Calculations on the (103) facet of Ge₅N₄Sr₇ (#11) with r2SCAN+rVV10 yield a specific surface energy of 0.97 J m⁻². With r2SCAN meta-GGA, we obtain for Ca₂Ga₄PdPt₃ (#115) a density of states at the Fermi energy including spin-orbit interaction of 0.45 per eV per atom. With r2SCAN meta-GGA, we obtain for MnFePdGa (F-43m) a DOS within ~0.2 eV of E_F of 1.272 states/eV per atom, a ⟨v_F⟩ of 2.325 10⁵ m/s, a spin polarisation near the Fermi level of -70.77 % and a largest atomic spin magnetic moment of 3.672 μ_B. With HSE12, we obtain for BeCu₂S₄Si (#121) a computed energy gap of 3.12 eV. Calculations on GeLa₄N₂ (#63) with r2SCAN meta-GGA yield a germanium electric field gradient (V_zz) of 4.28 ×10²¹ V/m², an EFG asymmetry parameter η at the Ge site of 0.73, an absolute value of eQV_zz/h at the germanium nucleus of 20.3 MHz, a highest Ge NQR frequency of 3.23 MHz, a nitrogen electric field gradient (V_zz) of -1.36 ×10²¹ V/m² and an EFG asymmetry parameter η at the N site of 0.02. With r2SCAN meta-GGA, we obtain for γ-BeLi₂O₄Si a largest linear electro-optic coefficient of 0.14 pm/V, a maximum electro-optic figure of merit n³r of 0.59 pm/V and a largest n³r divided by the dielectric constant along the field of 0.11 pm/V. With HSE06 hybrid DFT, we obtain for O₆Si₂Ti (#15) a cell volume per atom of 11.7 A^3/atom. Calculations on HgₓMg₁₋ₓSe (x = 0.3125)/Hg₀.₃₁₂₅Cd₀.₆₈₇₅S₀.₉₃₇₅Te₀.₀₆₂₅, pseudomorphic on ZnSe₀.₂₅Te₀.₇₅(001) with HSE06+SOC yield a CBO (Hg₀.₃₁₂₅Cd₀.₆₈₇₅S₀.₉₃₇₅Te₀.₀₆₂₅ − Hg₀.₃₁₂₅Mg₀.₆₈₇₅Se) of -0.536 eV, a VBO (Hg₀.₃₁₂₅Mg₀.₆₈₇₅Se − Hg₀.₃₁₂₅Cd₀.₆₈₇₅S₀.₉₃₇₅Te₀.₀₆₂₅) of -0.132 eV, a computed energy gap of Hg₀.₃₁₂₅Mg₀.₆₈₇₅Se of 1.916 eV and a computed energy gap of Hg₀.₃₁₂₅Cd₀.₆₈₇₅S₀.₉₃₇₅Te₀.₀₆₂₅ of 1.248 eV. Calculations on β-AgO₃V (#8) with r2SCAN meta-GGA yield an elastic tensor component C44 of 9.9 GPa, an elastic tensor component C55 of 31.9 GPa, an elastic tensor component C66 of 14.9 GPa, an elastic tensor component C15 of 7.5 GPa, an elastic tensor component C25 of 12.7 GPa and an elastic tensor component C35 of -3.5 GPa. With r2SCAN+rVV10, we obtain for Sb₃Sr₂Zn₂ (#12) a m_e* of 0.26 m_e. With r2SCAN+rVV10, we obtain for Br₅Cs₂Rh (#107) a cell volume per atom of 36.5 A^3/atom. Calculations on Ag₂O₄Se (#70) with r2SCAN+SOC (remark: The undoped crystal's own electrons and holes change the coefficient by 10 μV/K or more up to 10¹⁸ per cm³ at 600 K and up to 10¹⁹ at 900 K, and the second set's often at heavier doping and lower temperature too. Those values, of which some even have their sign reversed, hang on the gap, and on giving electrons and holes the same relaxation time. r2SCAN usually makes a gap too narrow. HSE06 gives these bands a gap of 2.16 eV) yield a Seebeck coefficient S_a of the undoped material at 600 K of -605 μV/K, a Seebeck coefficient S_a of the undoped material at 900 K of -422 μV/K, an intrinsic b-axis thermopower at 600 K of -653 μV/K, an intrinsic b-axis thermopower at 900 K of -446 μV/K, an intrinsic S_cc(600 K) of -622 μV/K and an intrinsic S_cc(900 K) of -425 μV/K. With r2SCAN+U, we obtain for Mn₂O₉Sr₃W (#164) a wavelength at the reflectance minimum of 430 nm and a reflectance at the dip minimum of 9 %. With r2SCAN+rVV10, we obtain for RbNaPtCl6 (P312) a ΔE_f of -1.38 eV/atom. With r2SCAN+rVV10, we obtain for BeGeK₂Se₄ (#82) a ΔE_f of -0.97 eV/atom. With r2SCAN with HSE06 band edges, we obtain for a N self-interstitial in CaCuN (#131) (at the chemical potential limit most favorable to the defect) (remark: further charges may be stable) an energy of defect formation with the Fermi level at the gap centre of 3.44 eV.